First-principles data

C22H16F6O2S2 (P-1); r²SCAN+rVV10; unit-cell volume: 493.4 Å³; number of formula units Z: 1
Al4P3As (R-3m); DFT-PBEsol; volume of the unit cell (hexagonal axes, 24 atoms): 395.5 Å³
Pr<sub>2</sub>Te<sub>4</sub>O<sub>11</sub> (No. 15); BEEF-vdW; cell volume V (Z = 4): 1125 Å³
ThPCl (P4/nmm); DFT (r2SCAN); volume of the conventional unit cell (Z = 2): 171.9 Å³
Pr<sub>2</sub>W<sub>2</sub>O<sub>9</sub> (No. 14); hybrid DFT (HSE06); unit cell volume: 679.1 Å³; number of atoms in the cell: 52; volume per atom: 13.06 Å³
SnSi<sub>2</sub> (No. 139); PET-OMAD-S (machine-learned potential); cell volume: 112.8 Å³; number of formula units Z: 2
Pd3Cd (P63/mmc); DFT (r2SCAN); conventional cell volume: 127.3 Å³; number of atoms in the cell: 8
Ca2V2S3O3 (Fmm2); DFT-PBEsol (remark: not the ground state); cell volume V: 591.7 Å³; number of atoms in the cell: 40